Computed values

Within DFT-r2SCAN, the 99Ru Mössbauer spectrum of Ru2NbAl (P4/mmm) is found to have a Ru isomer shift relative to Ru metal of -0.24 mm/s, an e²qQ for Ru of -0.32 mm/s, a principal component of the electric field gradient at the ruthenium site of -4.19 ×10²¹ V/m² and a quadrupole asymmetry parameter for ruthenium of 0.34. Within DFT-r2SCAN, the Mössbauer signal from 99Ru nuclei in Ni5RuRh6 (Cmmm, no. 65) is found to have a Ru isomer shift relative to Ru metal of -0.04 mm/s, an e²qQ for Ru of -0.05 mm/s, a principal component of the electric field gradient at the ruthenium site of -0.61 ×10²¹ V/m² and a quadrupole asymmetry parameter for ruthenium of 0.78. The 99Ru Mössbauer spectrum of SrCoRuP2 (I-4m2) was studied in DFT-r2SCAN, where its Ru isomer shift relative to Ru metal equals -0.25 mm/s, its e²qQ for Ru equals 0.20 mm/s, its principal component of the electric field gradient at the ruthenium site equals 2.59 ×10²¹ V/m² and its quadrupole asymmetry parameter for ruthenium equals 0.00. Within DFT-r2SCAN, the Mössbauer signal from 99Ru nuclei in ZrTi4Ru (C2/m, no. 12) is found to have a Ru isomer shift relative to Ru metal of 0.18 mm/s, an e²qQ for Ru of 0.38 mm/s, a principal component of the electric field gradient at the ruthenium site of 4.89 ×10²¹ V/m² and a quadrupole asymmetry parameter for ruthenium of 0.89.